compound & symmetry & theory & main component V$_{zz}$ of the EFG tensor at Cu [×10²¹ V/m²] & Cu quadrupolar asymmetry parameter η$_{Q}$ & Cu NQCC (absolute value) [MHz] & highest zero-field quadrupole resonance frequency of the Cu nuclei [MHz] \\
\hline
Hf$_{2}$ZrNiCu$_{2}$Ga$_{3}$ & Amm2, orthorhombic & DFT-r2SCAN & -3.58 & 0.16 & 19.1 & 9.57 \\